DFT results

## trigonal BiMg₃Sb (101̄1) surface (P3m1), Mg termination above Sb, from the bulk band edges
HSE06 results
surface ionization potential (IP): 3.70 eV

## orthorhombic cesium tungstate (100) surface (Pnma), Cs termination above 3 O, W and CsO, from the bulk band edges
r2SCAN results
surface ionization potential (IP): 6.46 eV

## monoclinic silicon (010) surface (P2₁/m), slab thickness 5.8 Å, H-passivated
r2SCAN+rVV10 results
surface ionization potential (IP): 5.46 eV

## BaZnPF (P4/nmm), (102) surface, ending in ZnF over Ba, from the bulk band edges
HSE06 results
surface ionization potential (IP): 3.79 eV

## trigonal barium tetragermanate (101̄0) surface (P321), 2 O termination above BaGe₂O, from the bulk band edges
r2SCAN results
surface ionization potential (IP): 8.27 eV

## cubic NiSi₆₄ (100) surface (P4̄3m), 8 Si termination above 8 Si, 8 Si, 8 Si, 8 Si, 8 Si and NiSi₈, from the bulk band edges
HSE06 results
surface ionization potential (IP): 5.77 eV

## triclinic potassium gadolinium molybdate (001) surface, K termination above O, from the bulk band edges
HSE06 results
surface ionization potential (IP): 6.76 eV

## tetragonal HgBa₂O₄ (110) surface (I4/mmm)
r2SCAN results
surface ionization potential (IP): 5.69 eV

## triclinic CuSb₆O₁₆S₂ (011̄) surface (P1̄), O termination above OS, from the bulk band edges
HSE06 results
surface ionization potential (IP): 7.74 eV

## RbNbTe2 (P63/mmc), (11-20) surface
r2SCAN+rVV10 results
surface ionization potential (IP): 3.40 eV

## rock-salt MgSe (Fm-3m), (210) surface, ending in half a plane of MgSe over MgSe, from the bulk band edges
r2SCAN results
surface ionization potential (IP): 5.49 eV

## tetragonal InNi₂Zr₂Sb (001) surface (I4̄2d), a half-occupied layer of Ni termination above Zr₂InSb, from the bulk band edges
r2SCAN results
surface ionization potential (IP): 4.41 eV

## orthorhombic GaCuSeS (101) surface (I2₁2₁2₁), Cu termination above S, from the bulk band edges
HSE06 results
surface ionization potential (IP): 5.73 eV

## tetragonal CaCs₂I₄ (100) surface (I4/mmm), 12.1 Å thick film
r2SCAN results
surface ionization potential (IP): 5.75 eV

## tetragonal Zn₃MgSe₄ (110) surface (I4̄2m), MgZnSe₂ termination above Zn₂Se₂, from the bulk band edges
HSE06 results
surface ionization potential (IP): 6.33 eV

## half-Heusler PtDySb (100) surface, a half-occupied layer of Pt termination above DySb, from the bulk band edges
HSE06 results
remark: 4f levels left out
surface ionization potential (IP): 3.94 eV

## orthorhombic Co₃Rb₂S₄ (110) surface (Ibam), Rb termination above 2 S, from the bulk band edges
HSE06 results
surface ionization potential (IP): 5.03 eV

## β-vanadium(V) oxide (102̄) surface (P2₁/m), a half-occupied layer of O termination above O (out of VO), O, V, V (out of VO), a half-occupied layer of O and O, from the bulk band edges
r2SCAN+rVV10 results
surface ionization potential (IP): 9.17 eV

## rhombohedral potassium hexachlorocadmate (011̄2) surface (R3̄c), Cl termination above 2 K, from the bulk band edges
HSE06 results
surface ionization potential (IP): 7.79 eV

## ZnTa2O6 (Pbcn), (010) surface, ending in 2 O over Ta, from the bulk band edges
HSE06 results
surface ionization potential (IP): 9.17 eV

## alpha-niobium dioxide (110) surface (I4₁/a), O termination above O and Nb, from the bulk band edges
r2SCAN results
surface ionization potential (IP): 5.17 eV

## cubic PtGeSe (100) surface (P2₁3)
r2SCAN+rVV10 results
surface ionization potential (IP): 5.40 eV

## high-barium disilicate (100) surface, a half-occupied layer of O termination above a half-occupied layer of SiO, a half-occupied layer of SiO, a half-occupied layer of O and O, from the bulk band edges
r2SCAN results
surface ionization potential (IP): 7.72 eV

## orthorhombic neodymium metaphosphate (010) surface (C222₁), 2 O termination above 2 P, from the bulk band edges
HSE06 results
remark: 4f levels left out
surface ionization potential (IP): 11.36 eV

## ZrTi2Se6, neutral Ti vacancy in a sheet, 27-atom cell
vdW-DF2 results
remark: doubtful
ionization potential (IP): 6.03 eV

## trigonal Bi₄PbTe₇ (0001) surface (P3̄m1), Te termination above Bi, Te and Bi, from the bulk band edges
r2SCAN+rVV10 results
surface ionization potential (IP): 5.19 eV

## monoclinic AlAuS₂ (110) surface (P2/c), 6.3 Å thick film
LDA results
surface ionization potential (IP): 6.59 eV

## monoclinic Cr₅AgS₈ (001) surface (P2₁/m), Ag termination above 2 S, from the bulk band edges
HSE06 results
surface ionization potential (IP): 5.01 eV

## monoclinic PtHf₂Se₄Te₂ (Cm), two-dimensional (2D) nanosheet, N = 2 layers
SCAN results
remark: doubtful
surface ionization potential (IP): 4.91 eV

## CuPt-ordered Ga₂AsP (112̄0) surface (R3m)
r2SCAN results
surface ionization potential (IP): 5.31 eV

## monoclinic VZnP₂O₇ (010) surface (P2₁/c), Zn termination above V, from the bulk band edges
r2SCAN+U results
surface ionization potential (IP): 4.30 eV

## orthorhombic HgAg₂SiSe₃S (010) surface (Pmn2₁)
r2SCAN+rVV10 results
surface ionization potential (IP): 5.43 eV